First-principles data

We ran r2SCAN+U+rVV10 on orthorhombic CoAg2F5 in Pbam, orthorhombic and found that its electric field gradient Vzz at Ag is -8.19 ×10²¹ V/m², its asymmetry parameter of the electric field gradient at Ag is 0.19, its electric field gradient Vzz at Co is 10.1 ×10²¹ V/m², its asymmetry parameter of the electric field gradient at Co is 0.01, its abs(CQ) for Co is 103 MHz and its Co NQR frequency ν_NQR (highest line) is 22.1 MHz.
We ran DFT (r2SCAN) on orthorhombic BeKAs in Pnma, orthorhombic and found that its electric field gradient Vzz at K is 0.76 ×10²¹ V/m², its asymmetry parameter of the electric field gradient at K is 0.78, its abs(CQ) for K is 1.11 MHz, its K NQR frequency ν_NQR (highest line) is 0.610 MHz, its electric field gradient Vzz at Be is 0.84 ×10²¹ V/m² and its asymmetry parameter of the electric field gradient at Be is 0.22.
When monoclinic Sn3Se2Cl2 in C2/m, monoclinic is calculated with r2SCAN+rVV10, the electric field gradient Vzz at Se is -5.66 ×10²¹ V/m², the asymmetry parameter of the electric field gradient at Se is 0.67, the electric field gradient Vzz at Cl is -5.09 ×10²¹ V/m², the asymmetry parameter of the electric field gradient at Cl is 0.11, the abs(CQ) for Cl is 10.1 MHz and the Cl NQR frequency ν_NQR (highest line) is 5.04 MHz.
When MgAgZnGa2 in Cmcm is calculated with DFT (r2SCAN), the electric field gradient Vzz at Mg is 0.95 ×10²¹ V/m², the asymmetry parameter of the electric field gradient at Mg is 0.92, the abs(CQ) for Mg is 4.57 MHz, the Mg NQR frequency ν_NQR (highest line) is 1.22 MHz, the electric field gradient Vzz at Ag is 4.65 ×10²¹ V/m² and the asymmetry parameter of the electric field gradient at Ag is 0.81.